Ca3Cu2Si3 (Cmcm); r2SCAN; rigidity modulus 35.9 GPa; Young's modulus 89.8 GPa; Poisson ratio 0.25; ρ_calc 3.29 g cm⁻³; inverse volume compressibility 58.6 GPa; universal anisotropy index A^U 0.57
CaAgGa (Imm2); r2SCAN; rigidity modulus 28.5 GPa; Young's modulus 73.7 GPa; Poisson ratio 0.29; ρ_calc 5.52 g cm⁻³; inverse volume compressibility 58.4 GPa; universal anisotropy index A^U 0.42
Pd9AuZn2 (P4/mmm); r2SCAN; rigidity modulus 42.7 GPa; Young's modulus 118 GPa; Poisson ratio 0.39; ρ_calc 12 g cm⁻³; inverse volume compressibility 173 GPa; universal anisotropy index A^U 1.7
Hf2TiNbO (P4/mmm); r2SCAN; rigidity modulus 72.9 GPa; Young's modulus 190 GPa; Poisson ratio 0.31; ρ_calc 10.4 g cm⁻³; inverse volume compressibility 163 GPa
SmPdZn (P-62m); r2SCAN; rigidity modulus 28.2 GPa; Young's modulus 76.8 GPa; Poisson ratio 0.36; ρ_calc 8.83 g cm⁻³; inverse volume compressibility 91.7 GPa; universal anisotropy index A^U 0.18
TiTa2Nb2 (C2/m); r2SCAN; rigidity modulus 40.0 GPa; Young's modulus 111 GPa; Poisson ratio 0.39; ρ_calc 11.1 g cm⁻³; inverse volume compressibility 170 GPa; universal anisotropy index A^U 0.16
ScTiGe4 (Amm2); r2SCAN; rigidity modulus 71 GPa; Young's modulus 171 GPa
SnF3 (C2/c); r2SCAN; rigidity modulus 15 GPa; Young's modulus 33 GPa